Pb2ZrTiO6 [P4mm], valence-band holes by r2SCAN + SOC -> Seebeck coefficient at 900 K (doping 1e+18 per cm³) 648 μV/K, Seebeck coefficient at 900 K (doping 1e+19 per cm³) 450 μV/K, Seebeck coefficient at 900 K (doping 1e+20 per cm³) 258 μV/K, Seebeck coefficient at 900 K (doping 1e+21 per cm³) 107 μV/K
triclinic WO3 [P-1], negative charge carriers (e⁻) by HSE06 + SOC -> Seebeck coefficient at 900 K (doping 1e+18 per cm³) -659 μV/K, Seebeck coefficient at 900 K (doping 1e+19 per cm³) -461 μV/K, Seebeck coefficient at 900 K (doping 1e+20 per cm³) -263 μV/K, Seebeck coefficient at 900 K (doping 1e+21 per cm³) -89 μV/K
KScF4 [C2/m], negative charge carriers (e⁻) by HSE06 + SOC -> Seebeck coefficient at 900 K (doping 1e+18 per cm³) -731 μV/K, Seebeck coefficient at 900 K (doping 1e+19 per cm³) -532 μV/K, Seebeck coefficient at 900 K (doping 1e+20 per cm³) -334 μV/K, Seebeck coefficient at 900 K (doping 1e+21 per cm³) -138 μV/K
CsICl2 [R-3m], valence-band holes by HSE06 + SOC -> Seebeck coefficient at 900 K (doping 1e+18 per cm³) 794 μV/K, Seebeck coefficient at 900 K (doping 1e+19 per cm³) 595 μV/K, Seebeck coefficient at 900 K (doping 1e+20 per cm³) 397 μV/K, Seebeck coefficient at 900 K (doping 1e+21 per cm³) 199 μV/K
Ba6SnNb4O18 [R-3m], negative charge carriers (e⁻) by HSE06 + SOC -> Seebeck coefficient at 900 K (doping 1e+18 per cm³) -840 μV/K, Seebeck coefficient at 900 K (doping 1e+19 per cm³) -641 μV/K, Seebeck coefficient at 900 K (doping 1e+20 per cm³) -443 μV/K, Seebeck coefficient at 900 K (doping 1e+21 per cm³) -244 μV/K
La2O2Se [P-3m1], electrons by r2SCAN + SOC -> Seebeck coefficient at 900 K (doping 1e+18 per cm³) -747 μV/K, Seebeck coefficient at 900 K (doping 1e+19 per cm³) -549 μV/K, Seebeck coefficient at 900 K (doping 1e+20 per cm³) -353 μV/K, Seebeck coefficient at 900 K (doping 1e+21 per cm³) -174 μV/K
Zr2Ni2InSb [I-42d], valence-band holes by HSE06 + SOC -> Seebeck coefficient at 900 K (doping 1e+18 per cm³) -171 μV/K, Seebeck coefficient at 900 K (doping 1e+19 per cm³) 10 μV/K, Seebeck coefficient at 900 K (doping 1e+20 per cm³) 351 μV/K, Seebeck coefficient at 900 K (doping 1e+21 per cm³) 184 μV/K
SrTa2O3(PO4)2 [R-3m], valence-band holes by HSE06 + SOC -> Seebeck coefficient at 900 K (doping 1e+18 per cm³) 823 μV/K, Seebeck coefficient at 900 K (doping 1e+19 per cm³) 625 μV/K, Seebeck coefficient at 900 K (doping 1e+20 per cm³) 426 μV/K, Seebeck coefficient at 900 K (doping 1e+21 per cm³) 228 μV/K
Ca2V2O7 [P-1], electrons by HSE06 + SOC (remark: The electrons are so heavy that they may hop rather than move in bands, which the calculation assumes) -> Seebeck coefficient at 900 K (doping 1e+18 per cm³) -890 μV/K, Seebeck coefficient at 900 K (doping 1e+19 per cm³) -692 μV/K, Seebeck coefficient at 900 K (doping 1e+20 per cm³) -493 μV/K, Seebeck coefficient at 900 K (doping 1e+21 per cm³) -294 μV/K
rock-salt PbTe [Fm-3m], valence-band holes by HSE06 + SOC -> Seebeck coefficient at 900 K (doping 1e+18 per cm³) 3 μV/K, Seebeck coefficient at 900 K (doping 1e+19 per cm³) 156 μV/K, Seebeck coefficient at 900 K (doping 1e+20 per cm³) 280 μV/K, Seebeck coefficient at 900 K (doping 1e+21 per cm³) 138 μV/K
Ba2YTaO6 [Fm-3m], electrons by r2SCAN + SOC -> Seebeck coefficient at 900 K (doping 1e+18 per cm³) -737 μV/K, Seebeck coefficient at 900 K (doping 1e+19 per cm³) -539 μV/K, Seebeck coefficient at 900 K (doping 1e+20 per cm³) -343 μV/K, Seebeck coefficient at 900 K (doping 1e+21 per cm³) -162 μV/K
SrLu2O4 [Pnma], valence-band holes by r2SCAN + SOC -> Seebeck coefficient at 900 K (doping 1e+18 per cm³) 808 μV/K, Seebeck coefficient at 900 K (doping 1e+19 per cm³) 610 μV/K, Seebeck coefficient at 900 K (doping 1e+20 per cm³) 412 μV/K, Seebeck coefficient at 900 K (doping 1e+21 per cm³) 220 μV/K